Task: estimate the GGA-PBEsol result for Si5GeC2Sn2 (Cm).
Answer: unit cell volume (20 atoms) 365.5 Å³

Task: estimate the r²SCAN result for SnIn2 (I4/mmm, No. 139).
Answer: unit cell volume (6 atoms) 160.1 Å³ and volume per atom 26.69 Å³

Task: estimate the r²SCAN result for In8AgSr2 (P4/mmm, No. 123).
Answer: cell volume V (11 atoms) 296.7 Å³ and volume per atom 26.97 Å³

Task: estimate the r²SCAN result for GaCu4Gd (F-43m, No. 216).
Answer: volume of the unit cell 354.5 Å³ and number of formula units Z 4

Q: What does DFT-LDA give for Sn2ZrS2Se4 (P3m1, No. 156)?
A: The conventional cell volume (9 atoms) is 212.7 Å³ and the volume per atom is 23.63 Å³.

Q: What does GGA-PBEsol give for SnTi3O8 (P3m1)?
A: The volume of the unit cell is 304.2 Å³, the number of formula units Z is 1 and the volume per atom is 25.35 Å³.

Task: estimate the GGA-PBEsol result for Cd2Mg2S3Se (Cmm2, No. 35).
Answer: cell volume V 391.2 Å³ and number of formula units Z 2

Q: What does GGA-PBEsol give for half-Heusler SnNiZr?
A: The unit-cell volume (12 atoms) is 223.7 Å³.

Task: estimate the SevenNet-0 (machine-learned potential) result for spinel In2ZnS4.
Answer: unit cell volume (56 atoms) 1242 Å³ and volume per atom 22.18 Å³

Q: What does GGA-PBEsol give for Ta3HfSe7O (Pmm2, No. 25)?
A: The cell volume is 270.0 Å³, the number of atoms in the cell is 12 and the volume per atom is 22.50 Å³.

Q: What does PBE+U give for Cr3Mn5O12 (R-3)?
A: The unit cell volume (hexagonal axes) is 616.2 Å³, the number of formula units Z is 3 and the volume per atom is 10.27 Å³.

Q: What does PET-OMat-S (machine-learned potential) give for Zn3Hg2Mg3S8 (P3m1, No. 156)?
A: The volume of the unit cell (16 atoms) is 366.6 Å³.

Task: estimate the r²SCAN+rVV10 result for KSi2N4H3 (P21, No. 4).
Answer: unit-cell volume 211.0 Å³ and number of atoms in the cell 20

Task: estimate the r²SCAN+rVV10 result for Ca3TeO6 (R-3).
Answer: conventional cell volume (hexagonal axes, Z = 6) 833.4 Å³ and volume per atom 13.89 Å³

Task: estimate the GGA-PBEsol result for KTaO3 (Pm-3m).
Answer: volume of the conventional unit cell (Z = 1) 63.29 Å³

Q: What does r²SCAN+D4 give for AlGaSe2 (P-3m1, No. 164)?
A: The volume of the unit cell is 200.2 Å³ and the number of formula units Z is 2.

Task: estimate the GGA-PBEsol result for NiRu4 (Immm, No. 71).
Answer: volume of the conventional unit cell 128.3 Å³ and number of formula units Z 2

Q: What does vdW-DF-cx give for NaCuC2 (P4/mmm)?
A: The volume of the conventional unit cell (4 atoms) is 68.75 Å³.

Q: What does r²SCAN give for La3SbO4Cl4 (Pmm2, No. 25)?
A: The cell volume (Z = 1) is 232.7 Å³ and the volume per atom is 19.39 Å³.

Q: What does HISS+SOC give for pyrite-type PtAs2?
A: The volume of the unit cell is 210.8 Å³, the number of atoms in the cell is 12 and the volume per atom is 17.57 Å³.

Task: estimate the PET-OMat-S (machine-learned potential) result for Nb3Pd (Cmmm).
Answer: unit-cell volume (8 atoms) 139.8 Å³

Task: estimate the PET-OMAD-S (machine-learned potential) result for InZn2Y8 (C2/m, No. 12).
Answer: cell volume V (22 atoms) 586.9 Å³

Task: estimate the GGA-PBEsol result for CuCoFe2 (Pmmm, No. 47).
Answer: unit-cell volume 43.89 Å³, number of formula units Z 1 and volume per atom 10.97 Å³

Q: What does PET-MAD-S 1.6 (machine-learned potential) give for GeCSi6 (P-42m)?
A: The unit cell volume (Z = 1) is 139.6 Å³.